Compound, Space group, Functional, Remark, Magnetic moment [μB per formula unit]
Cu₄O(PO₄)₂, Pnma, r²SCAN+U, the magnetic order is undecided, 1.00
CsRbO2, P-62m, r²SCAN+rVV10, -, 0.00
TiCu₃ intermetallic, Pm-3m, r2SCAN meta-GGA, -, 1.68
orthorhombic PdS₂, -, rev-vdW-DF2, -, 0.00
Na13C6H6Cl13, Cccm, r2SCAN meta-GGA, -, 0.00
MnRu₅Sn₆ intermetallic, C2/m, DFT (PBEsol), another spin order may be lower, 4.93
CoRuAu₂ intermetallic, I-4m2, HSE12s, another spin order may be lower, 4.67
Na₄C₄As, P-3m1, r2SCAN meta-GGA, -, 0.00
SiS₂, I-43m, r2SCAN meta-GGA, -, 0.00
Hf₃W₂ReGe₃ (hafnium tungsten rhenium germanide), Amm2, r2SCAN meta-GGA, -, 0.00
NiRh₅ intermetallic, P-6m2, DFT (PBEsol), doubtful; another spin order may be lower, 0.85
BaMgZnAs₂ (barium magnesium zinc arsenide), I-4m2, r2SCAN meta-GGA, -, 0.00